{"compound": "TiPtAl", "space_group": "P6_3/mmc, #194", "method": "r2SCAN meta-GGA", "elastic constant (C11) [GPa]": 313, "elastic constant (C12) [GPa]": 149, "elastic constant (C13) [GPa]": 110, "elastic constant (C33) [GPa]": 206, "elastic constant (C44) [GPa]": 34.2}
{"compound": "Y3Cu3Sb4", "space_group": "I-43d, #220", "system": "electrons", "method": "HSE06 with spin–orbit coupling", "highest power factor over relaxation time (300 K) [×10¹⁰ W/(m K² s)]": 3.9, "highest power factor over relaxation time (600 K) [×10¹⁰ W/(m K² s)]": 10, "highest power factor over relaxation time (900 K) [×10¹⁰ W/(m K² s)]": 20}
{"compound": "scheelite-type calcium molybdenum oxide", "system": "+3% equibiaxial strain in (110)", "method": "GGA-PBEsol", "lowest optical phonon at the zone centre (negative if imaginary) [cm⁻¹]": 97.87, "mean electronic relative permittivity": 3.962, "long-wavelength refractive index (mean over directions)": 1.990, "experiment": "unstrained CaMoO4 (powellite, I41/a): refractive index 1.97 (at 589 nm, anisotropic crystal)"}
{"compound": "HfVCAs", "space_group": "P63mc", "method": "r2SCAN meta-GGA", "formation energy [eV/atom]": -0.82}
{"compound": "In7PAs6", "space_group": "R3m, #160", "system": "-2% axial strain in the [11-20] direction", "method": "SevenNet-0+D3(BJ) (machine-learned potential)", "energy relative to the unstrained cell [meV/atom]": 2.036, "uniaxial stress, positive in tension [GPa]": -1.149}
{"compound": "a-(In2O3)0.431(SnO2)0.462(Ga2O3)0.108", "method": "r²SCAN with HSE06's shift", "remark": "a learned potential made the glass", "refractive index at 633 nm": 2.100}
{"compound": "Ca2TcO4", "space_group": "I4/mmm, #139", "method": "GGA-PBEsol", "reflectance at 589 nm [%]": 0.343, "refractive index at 589 nm": 1.052, "extinction coefficient at 589 nm": 0.108, "refractive index at 193 nm": 2.178, "extinction coefficient at 193 nm": 1.043}
{"compound": "In4P2AsSb", "space_group": "I-4, #82", "method": "GGA-PBEsol", "remark": "without LO-TO splitting", "highest zone-center phonon frequency [cm-1]": 309}